DFT results

formula; space group; theory; result
LaPt4CuGa2; R-3m, #166; r²SCAN; "mean Bader basin volume (La) 21.3 Å³; mean Bader basin volume (Pt) 21.1 Å³; mean Bader basin volume (Cu) 9.7 Å³; mean Bader basin volume (Ga) 12.0 Å³"
TmMo2SbO9; C2/c; r²SCAN; "mean Bader basin volume (Tm) 12.0 Å³; mean Bader basin volume (Mo) 10.9 Å³; mean Bader basin volume (Sb) 22.1 Å³; mean Bader basin volume (O) 15.6 Å³"
Sc4Rh3Ag; P4/mmm, #123; r²SCAN; "mean Bader basin volume (Sc) 10.6 Å³; mean Bader basin volume (Rh) 23.8 Å³; mean Bader basin volume (Ag) 25.4 Å³"
Ti8Ni3Pd; P4/mmm, #123; r²SCAN; "mean Bader basin volume (Ni) 17.8 Å³; mean Bader basin volume (Pd) 21.0 Å³"
La4GaSbN; Cmcm, #63; r2SCAN+rVV10; "mean Bader basin volume (La) 25.1 Å³; mean Bader basin volume (Ga) 40.5 Å³; mean Bader basin volume (Sb) 44.6 Å³; mean Bader basin volume (N) 14.7 Å³"
Fe3Ga4; C2/m, #12; r²SCAN; "mean Bader basin volume (Fe) 12.3 Å³; mean Bader basin volume (Ga) 14.7 Å³"
C16H19FO; P21, #4; r2SCAN+rVV10; "mean Bader basin volume (C) 8.9 Å³; mean Bader basin volume (H) 6.6 Å³; mean Bader basin volume (O) 18.6 Å³; mean Bader basin volume (F) 15.0 Å³"
KCaHfSbO6; F-43m, #216; r²SCAN; "mean Bader basin volume (K) 15.6 Å³; mean Bader basin volume (Ca) 13.4 Å³; mean Bader basin volume (Hf) 9.6 Å³; mean Bader basin volume (Sb) 8.4 Å³; mean Bader basin volume (O) 13.8 Å³"
Y4RuRh; I41/amd; r²SCAN; "mean Bader basin volume (Y) 19.0 Å³; mean Bader basin volume (Ru) 39.8 Å³; mean Bader basin volume (Rh) 39.1 Å³"
MgPd8; I4/mmm, #139; r²SCAN; "mean Bader basin volume (Mg) 5.2 Å³; mean Bader basin volume (Pd) 16.2 Å³"
AgHgBrF2; P21/m, #11; r2SCAN+rVV10; "mean Bader basin volume (Ag) 19.6 Å³; mean Bader basin volume (Hg) 20.1 Å³; mean Bader basin volume (Br) 29.4 Å³; mean Bader basin volume (F) 12.6 Å³"
Tl2CdGeBr6; R3; r2SCAN+rVV10; "mean Bader basin volume (Tl) 33.6 Å³; mean Bader basin volume (Cd) 16.8 Å³; mean Bader basin volume (Ge) 16.9 Å³; mean Bader basin volume (Br) 35.3 Å³"
SrSiTeO6; P-31c, #163; r²SCAN; "mean Bader basin volume (Sr) 17.5 Å³; mean Bader basin volume (Si) 2.6 Å³; mean Bader basin volume (Te) 8.6 Å³; mean Bader basin volume (O) 14.5 Å³"
CaScZn2; P4/mmm, #123; r²SCAN; "mean Bader basin volume (Ca) 15.1 Å³; mean Bader basin volume (Sc) 12.7 Å³; mean Bader basin volume (Zn) 28.3 Å³"
Am2CrGa6; Fm-3m, #225; r²SCAN; "mean Bader basin volume (Am) 21.9 Å³; mean Bader basin volume (Cr) 14.3 Å³; mean Bader basin volume (Ga) 19.8 Å³"
ScNi6Ge6; Immm; r²SCAN; "mean Bader basin volume (Sc) 10.7 Å³; mean Bader basin volume (Ni) 11.5 Å³; mean Bader basin volume (Ge) 15.4 Å³"
KLiY2Cl8; P2/m, #10; r2SCAN+rVV10; "mean Bader basin volume (K) 19.7 Å³; mean Bader basin volume (Li) 4.0 Å³; mean Bader basin volume (Y) 14.2 Å³; mean Bader basin volume (Cl) 34.2 Å³"
Cu3In3O8; P21/c, #14; r²SCAN; "mean Bader basin volume (Cu) 11.7 Å³; mean Bader basin volume (In) 11.7 Å³; mean Bader basin volume (O) 12.4 Å³"
LiZn5F12; Cmmm, #65; r²SCAN; "mean Bader basin volume (Li) 3.0 Å³; mean Bader basin volume (Zn) 8.2 Å³; mean Bader basin volume (F) 13.0 Å³"
YHfAu6; Pmm2, #25; r²SCAN; "mean Bader basin volume (Y) 13.5 Å³; mean Bader basin volume (Hf) 13.1 Å³; mean Bader basin volume (Au) 20.7 Å³"
Yb2CuGe4O12; P-1, #2; r2SCAN+U; "mean Bader basin volume (Yb) 12.4 Å³; mean Bader basin volume (Cu) 10.5 Å³; mean Bader basin volume (Ge) 7.8 Å³; mean Bader basin volume (O) 15.0 Å³"
beta-V2N; -; r²SCAN; "mean Bader basin volume (V) 10.8 Å³; mean Bader basin volume (N) 9.5 Å³"
Mn4Sb3; C2/m, #12; r²SCAN; "mean Bader basin volume (Mn) 14.1 Å³; mean Bader basin volume (Sb) 29.7 Å³"
Sr3AlGe2; Pnma, #62; r²SCAN; "mean Bader basin volume (Sr) 22.8 Å³; mean Bader basin volume (Al) 21.9 Å³; mean Bader basin volume (Ge) 46.1 Å³"